Task: estimate the r²SCAN+U result for the calcium silver iron oxide CaAg3Fe4O12 [Im-3].
Answer: energy above hull 28 meV/atom, states at Fermi level 0.21 per eV per atom, unenhanced Sommerfeld coefficient 9.8 mJ/(mol K²) and density 6.06 g/cm³

Q: What does r2SCAN meta-GGA give for the Ta-Mo compound Ta7Mo [Pmmm]?
A: The energy above hull is 18 meV/atom, the cohesive energy is 7.71 eV/atom, the states at Fermi level is 1.03 per eV per atom, the unenhanced Sommerfeld coefficient is 19.36 mJ/(mol K²), the density is 15.98 g/cm³ and the formation energy with spin-orbit coupling is -0.051 eV/atom.